Calculated properties

According to HSE06, AlNaSbH (P6_3mc, #186) has a unit cell volume of 179.3 Å³ and a number of atoms in the cell of 8.
According to r2SCANh, ordered Mg0.5Zn0.5S (I-42d, #122) has a cell volume of 337.8 Å³, a number of atoms in the cell of 16 and a volume per atom of 21.11 Å³.
At the PBE level, intermetallic Li4Mg8GaAg3 (Pm-3m, #221) shows a volume of the conventional unit cell (Z = 1) of 297.9 Å³ and a volume per atom of 18.62 Å³.
At the vdW-DF-C09 level, InAl3AsSb3 (P3m1) shows a unit cell volume of 235.4 Å³, a number of atoms in the cell of 8 and a volume per atom of 29.43 Å³.
At the MACE-MPA-0 (machine-learned potential) level, inverse Heusler CoMn2Ge shows a volume of the conventional unit cell of 190.2 Å³ and a number of atoms in the cell of 16.
According to LAK, intermetallic TiRh (P-6m2, #187) (remark: doubtful: it relaxed to a cell whose proportions differ from the given one's by over 8%) has a conventional cell volume of 31.94 Å³ and a number of formula units Z of 1.
At the SevenNet-l3i5 (machine-learned potential) level, intermetallic TaNb2W3 (P2/m, #10) shows a cell volume V of 102.5 Å³ and a number of formula units Z of 1.
According to LDA, the gallium aluminum nitride GaAl2N3 (Imm2, #44) has a cell volume (Z = 2) of 128.2 Å³ and a volume per atom of 10.68 Å³.
According to SevenNet-l3i5 (machine-learned potential), Co4Ca2Si2GeSb (Amm2, #38) has a unit-cell volume (Z = 2) of 328.0 Å³.
According to r2SCAN, Ca3MgZn2N2As2 (Pm) has a volume of the conventional unit cell of 185.3 Å³ and a number of atoms in the cell of 10.
According to LDA, half-Heusler BiPtLa has a conventional cell volume (12 atoms) of 316.1 Å³ and a volume per atom of 26.34 Å³.
According to r2SCAN+rVV10, the sodium strontium zinc antimonide Na2SrZnSb2 (Pmc2_1, #26) has a volume of the unit cell (12 atoms) of 330.1 Å³.
At the r2SCAN level, CsTcO2HF2 (Pnma, #62) shows a unit cell volume (Z = 4) of 399.0 Å³.
At the r2SCAN level, the uranium cobalt germanide UCoGe (Pnma, #62) shows a cell volume (12 atoms) of 211.7 Å³.
According to r2SCAN+D3, full-Heusler Pd2LiGe has a cell volume of 214.1 Å³ and a number of atoms in the cell of 16.
At the HSE06 level, PbSi5C4Ge2 (P3m1) shows a volume of the unit cell of 175.6 Å³, a number of formula units Z of 1 and a volume per atom of 14.63 Å³.
According to HSE06, intermetallic LiZn3 (P6_3/mmc, #194) has a unit cell volume (Z = 2) of 116.0 Å³.
At the MACE-MPA-0 (machine-learned potential) level, Mn2Pt3 (I4/mmm) (remark: not the ground state) shows a cell volume of 151.4 Å³, a number of atoms in the cell of 10 and a volume per atom of 15.14 Å³.
At the r2SCAN+rVV10 level, Sr3MgCdSb2Te2 (R3m) shows a conventional cell volume (hexagonal axes, Z = 3) of 895.3 Å³ and a volume per atom of 33.16 Å³.
At the SevenNet-l3i5 (machine-learned potential) level, the hafnium tin oxide HfSn3O8 (C2/m, #12) shows a unit cell volume of 303.9 Å³ and a number of atoms in the cell of 24.
At the PBE+D3 level, the indium aluminum phosphide InAl2P3 (P3m1, #156) shows a cell volume (6 atoms) of 133.3 Å³.
According to HSE06, FeSc4SeS2 (P2/m, #10) has a volume of the conventional unit cell of 149.8 Å³ and a number of formula units Z of 1.
According to r2SCAN, YCu2Ga2 (Fmmm) has a unit cell volume (Z = 4) of 338.1 Å³ and a volume per atom of 16.91 Å³.
According to r2SCAN+D3(BJ), defect zinc-blende Si3P4 has a unit-cell volume of 128.4 Å³ and a number of atoms in the cell of 7.
At the rev-vdW-DF2 level, WZrSe3Te (P3m1) shows a unit-cell volume (6 atoms) of 143.5 Å³.
According to LDA, MnP-type IrSi (Pnma, #62) has a unit cell volume (Z = 4) of 110.3 Å³ and a volume per atom of 13.79 Å³.
According to r2SCAN, the manganese titanium nitride MnTi3N4 (R-3m, #166) has a unit cell volume (hexagonal axes, Z = 3) of 233.3 Å³.
At the PBEsol level, the lanthanum yttrium copper oxide LaYCu4O8 (I-4, #82) shows a volume of the conventional unit cell of 315.4 Å³ and a number of formula units Z of 2.
According to PET-OMat-S+D3(BJ) (machine-learned potential), Sn2ZrS2Se4 (P3m1, #156) has a unit-cell volume (Z = 1) of 219.7 Å³.
According to PET-OMAD-S (machine-learned potential), the zirconium silicide Zr3Si2 (P4/mbm, #127) has a unit-cell volume of 182.1 Å³ and a number of atoms in the cell of 10.
According to r2SCAN, Hf5C2N3 (R-3m) has a unit-cell volume (hexagonal axes) of 356.5 Å³ and a number of atoms in the cell of 30.
According to MS1, YbPdCu4 (F-43m) has a volume of the unit cell (24 atoms) of 328.3 Å³.